- HfMoSn (I4mm): DFT (r2SCAN) ε″ (interband, 3 eV) 21, ε″ (interband, 5 eV) 11
- ZnCrO3 (C2/c): r2SCAN+U volume per atom 10.5 Å³/atom
- Zn3IrRh2Y3 (P-62m, no. 189): DFT (r2SCAN) (remark: metallic, and in good metals electrons carry most of the heat) Pugh ratio (K/G) 2.94, longitudinal sound velocity vL 4.38 km/s, speed of sound (transverse waves) 2.12 km/s, average speed of sound 2.38 km/s, Debye temperature (ΘD) 267 K, κ_min 0.68 W/m·K
- rhombohedral Ga2O3(0001) on a rhombohedral CaCO3(0001) substrate: r2SCAN+rVV10 work of separation W_sep 1.32 J/m^2, shortest interatomic distance across the interface 1.97 Å, dipole potential step across the interface 1.10 eV